{"compound": "KB4CN3", "space_group": "P63/mmc", "method": "DFT (r2SCAN)", "total spin moment [μB per formula unit]": 0.00}
{"compound": "CrRh₆Al", "space_group": "P4/mmm", "method": "DFT (r2SCAN)", "magnetic moment per formula unit [μB]": 0.00}
{"compound": "MnCo₂Ge", "space_group": "Fm3̄m", "method": "DFT (r2SCAN)", "total magnetic moment [μB/formula unit]": 5.02}
{"compound": "CrMo₇F₄₈", "space_group": "Immm", "method": "HSE06+D3", "net moment per formula unit [μB]": 0.00}
{"compound": "GeSe3S", "space_group": "P1", "method": "r2SCAN+rVV10", "net magnetic moment [μB per formula unit]": 0.00}
{"compound": "Rh₂FeGa", "space_group": "Fm3̄m", "method": "DFT (PBE)", "net moment per formula unit [μB]": 4.26}
{"compound": "MnO₂", "space_group": "I4/m", "method": "r2SCAN+U+rVV10", "net magnetic moment per f.u. [μ_B]": 0.00}
{"compound": "perovskite NaFeF₃", "method": "r2SCAN+U", "total spin moment [μB per formula unit]": 0.00}
{"compound": "zinc-blende InBi", "method": "r2SCAN+rVV10", "total spin moment per formula unit [μB]": 0.00}
{"compound": "AgTe3", "space_group": "I4/mmm", "method": "DFT (r2SCAN)", "net magnetic moment per f.u. [μ_B]": 0.00}
{"compound": "La2Ni3PdSb4", "space_group": "P-4m2", "method": "DFT (r2SCAN)", "magnetic moment [μB per formula unit]": 0.00}
{"compound": "LaMnCo", "space_group": "Imma", "method": "LDA (VWN)", "remark": "another spin order may be lower", "total magnetic moment [μB/formula unit]": 3.05}